{"formula": "HRhS2", "sg": "Pmn2_1", "xc": "r2SCAN+D3(BJ)", "remark": "without LO-TO splitting", "ω_max(Γ) [cm⁻¹]": 2609}
{"formula": "CdSn4S5", "sg": "R-3m", "xc": "GGA-PBEsol", "remark": "doubtful: differences from other cells or methods may come from unequal k-meshes, smearings or other settings; without LO-TO splitting", "ω_max(Γ) [cm⁻¹]": 233}
{"formula": "Al2GeS", "sg": "I-42d", "xc": "GGA-PBEsol", "remark": "without LO-TO splitting", "ω_max(Γ) [cm⁻¹]": 388}
{"formula": "Tl2ZrF6", "sg": "P-3m1", "xc": "GGA-PBEsol", "remark": "without LO-TO splitting", "ω_max(Γ) [cm⁻¹]": 564}
{"formula": "δ-Al3Ni2", "sg": "P-3m1", "xc": "MACE-MPA-0 (machine-learned potential)", "remark": "without LO-TO splitting", "ω_max(Γ) [cm⁻¹]": 361}
{"formula": "Pd3Ga", "sg": "Pm-3m", "xc": "GGA-PBEsol", "remark": "without LO-TO splitting", "ω_max(Γ) [cm⁻¹]": 229}
{"formula": "dicalcium silicide", "sg": "Fm-3m", "xc": "r²SCAN", "remark": "without LO-TO splitting", "ω_max(Γ) [cm⁻¹]": 227}
{"formula": "nickel trialuminide", "sg": "C2/m", "case": "+2% uniaxial strain along [100], other dimensions held", "xc": "PET-OMAD-S (machine-learned potential)", "remark": "without LO-TO splitting", "ω_max(Γ) [cm⁻¹]": 384}